Calculated properties

| Formula | Symmetry | Method | Result |
|---|---|---|---|
| 4H-cadmium(II) telluride | - | DFT (r2SCAN) | cell volume 281.6 Å³; number of formula units Z 4 |
| tetragonal CuSiP$_{2}$ | No. 122 | hybrid DFT (HSE06) | cell volume V (Z = 4) 286.0 Å³ |
| trigonal tritin tetranitride | No. 159 | PET-MAD-S 1.6 (machine-learned potential) | unit cell volume 475.6 Å³; number of formula units Z 4; volume per atom 16.99 Å³ |
| rocksalt lead monotelluride | - | DFT (r2SCAN) | cell volume (8 atoms) 279.0 Å³ |